First-principles data

At the r2SCAN+U level, NpO₂(SO₄) (P2₁/c) shows an O 2p orbital occupancy per atom of 4.6 and an O 2p-band center vs. VBM (occupied states) of -2.80 eV. At the r2SCAN meta-GGA level, EuAgIn (Imm2) shows a Eu 5d orbital occupancy per atom of 1.6, a DOS-weighted average of E − E_F over occupied Eu 5d states of -2.36 eV, a Eu 4f orbital occupancy per atom of 6.9, a DOS-weighted average of E − E_F over occupied Eu 4f states of -0.34 eV, an Ag 4d orbital occupancy per atom of 9.8 and a DOS-weighted average of E − E_F over occupied Ag 4d states of -4.91 eV. At the r2SCAN meta-GGA level, HfPd₆Ge (Cmmm) shows a Ge 4p orbital occupancy per atom of 2.6 and a DOS-weighted average of E − E_F over occupied Ge 4p states of -4.53 eV. At the r2SCAN meta-GGA level, YCu₂As₂O₄Te₂ (C2/m) shows an As 4p orbital occupancy per atom of 1.9, a DOS-weighted average of E − E_F over occupied As 4p states of -5.11 eV, an O 2p orbital occupancy per atom of 4.9, a DOS-weighted average of E − E_F over occupied O 2p states of -4.47 eV, a Te 5s orbital occupancy per atom of 1.8 and a DOS-weighted average of E − E_F over occupied Te 5s states of -11.56 eV. According to r2SCAN meta-GGA, La₂AlCrS₆ (P2₁/c) has a La 5d orbital occupancy per atom of 1.7, a La 4f orbital occupancy per atom of 0.2, a La 4f-band center vs. VBM (occupied states) of -1.55 eV, an Al 3p orbital occupancy per atom of 1.7, a Cr 3d orbital occupancy per atom of 4.7 and a Cr 3d-band center vs. VBM (occupied states) of -2.11 eV. According to r2SCAN meta-GGA, ScNi2In (P63/mmc) has a Sc 3d orbital occupancy per atom of 1.9, a DOS-weighted average of E − E_F over occupied Sc 3d states of -2.17 eV, a Ni 3d orbital occupancy per atom of 8.9, a DOS-weighted average of E − E_F over occupied Ni 3d states of -1.77 eV, an In 5s orbital occupancy per atom of 1.2 and a DOS-weighted average of E − E_F over occupied In 5s states of -6.37 eV. According to r2SCAN+rVV10, C₅H₅N₃O (P2₁/c) has a N 2p orbital occupancy per atom of 3.8 and a N 2p-band center vs. VBM (occupied states) of -4.06 eV. According to r2SCAN meta-GGA, Nb2VMn5B2 (P4/mbm) has a Nb 4d orbital occupancy per atom of 4.2, a DOS-weighted average of E − E_F over occupied Nb 4d states of -2.77 eV, a V 3d orbital occupancy per atom of 3.9, a DOS-weighted average of E − E_F over occupied V 3d states of -2.10 eV, a Mn 3d orbital occupancy per atom of 5.8 and a DOS-weighted average of E − E_F over occupied Mn 3d states of -2.44 eV. According to r2SCAN meta-GGA, Ta₄NiP (I422) has a Ta 5d orbital occupancy per atom of 4.1, a DOS-weighted average of E − E_F over occupied Ta 5d states of -2.56 eV, a Ni 3d orbital occupancy per atom of 8.7, a DOS-weighted average of E − E_F over occupied Ni 3d states of -2.85 eV, a P 3p orbital occupancy per atom of 3.6 and a DOS-weighted average of E − E_F over occupied P 3p states of -5.67 eV. According to r2SCAN+U, NaTlNpCl6 (P-31c) has a Tl 6s orbital occupancy per atom of 2.0, a Tl 6s-band center vs. VBM (occupied states) of -2.69 eV, a Tl 6p orbital occupancy per atom of 0.6, a Np 6d orbital occupancy per atom of 2.1, a Np 5f orbital occupancy per atom of 3.8 and a Np 5f-band center vs. VBM (occupied states) of -0.91 eV. At the r2SCAN meta-GGA level, HfMoSn (I4mm) shows a Hf 5d orbital occupancy per atom of 3.0, a DOS-weighted average of E − E_F over occupied Hf 5d states of -2.34 eV, a Mo 4d orbital occupancy per atom of 5.5, a DOS-weighted average of E − E_F over occupied Mo 4d states of -1.85 eV, a Sn 5s orbital occupancy per atom of 1.2 and a DOS-weighted average of E − E_F over occupied Sn 5s states of -8.42 eV. According to r2SCAN meta-GGA, TlRhMo₂O₈ (P3̄m1) has a Mo 4d orbital occupancy per atom of 3.5, a Mo 4d-band center vs. VBM (occupied states) of -5.01 eV, an O 2p orbital occupancy per atom of 4.7 and an O 2p-band center vs. VBM (occupied states) of -3.57 eV.